MnH2S2 (C2/m) | r2SCAN+rVV10 shifted to the HSE06 gap | refractive index along the b axis at 589 nm: 2.78 | refractive index n for 589 nm light polarised normal to (001): 2.67 | n_a(589 nm): 3.74
sodium potassium tantalum sulfide (NaKTa2S4) (P-3m1) | GGA-PBEsol | hole effective mass m_h* harmonically averaged over directions: 0.523 m0 | Voigt–Reuss–Hill shear modulus: 54.02 GPa | Hill Young's modulus E_H: 133.5 GPa | elastic tensor component C11: 170.7 GPa | elastic tensor component C12: 51.47 GPa
uranium palladium antimonide (UPdSb2) (P4/nmm) | r2SCAN meta-GGA | enthalpy of formation: -0.65 eV per atom
a-Ge–Te–Se (26 at.% Ge, 36 at.% Te and 38 at.% Se) | r2SCAN+rVV10 (remark: a learned potential made the glass) | harmonic heat capacity at 100 K: 0.192 J g⁻¹ K⁻¹ | harmonic heat capacity at 150 K: 0.224 J g⁻¹ K⁻¹ | harmonic heat capacity at 200 K: 0.239 J g⁻¹ K⁻¹ | harmonic heat capacity at 250 K: 0.247 J g⁻¹ K⁻¹ | harmonic heat capacity at 300 K: 0.251 J g⁻¹ K⁻¹ | harmonic heat capacity at 400 K: 0.256 J g⁻¹ K⁻¹